SrCoGe2O6 in C2/c, (110) surface, ending in O over CoO by r2SCAN+U => surface energy σ 0.85 J/m2